Computed values

According to WC, tetragonal Sr2ZrRuO6 (No. 123) (remark: not the ground state) has a total spin moment of 1.86 μB per formula unit. According to r2SCAN+rVV10, triclinic Cu5TeS4 (No. 2) has a net moment of 0.00 μB/formula unit.